Simulation summary

[r2SCAN with hybrid band edges] amorphous Hf0.7Ta0.3O2.15 on monolayer MoSe2 (remark: a learned potential made the glass; this method failed its lab check): electron barrier height = 1.272 eV, hole barrier height = 2.693 eV
[r2SCAN with HSE06 band edges] InP3 on Ga2AsSb(001) (remark: this method failed its lab check): E_c − E_F at the interface = 0.26 eV, E_F − E_v at the interface = 0.15 eV